First-principles data

We ran G0W0@HSE06 on perovskite rubidium manganese fluoride (Pm$\bar{3}$m) (start: HSE06) and found that its G0W0 quasiparticle band gap with an HSE06 starting point is 7.83 eV, its G0W0/HSE06 lowest spin-allowed direct bandgap is 7.87 eV, its exchange splitting of the conduction band minimum from G0W0 on top of HSE06 is 0.00 eV and its VBM exchange splitting ΔE$_{ex}$ (G₀W₀/HSE06) is 0.00 eV.
We ran G0W0@HSE06 on LiAgCrF$_6$ (C2) (start: HSE06) and found that its G0W0 quasiparticle band gap with an HSE06 starting point is 2.18 eV, its G0W0/HSE06 lowest spin-allowed direct bandgap is 2.20 eV and its VBM exchange splitting ΔE$_{ex}$ (G₀W₀/HSE06) is 1.83 eV.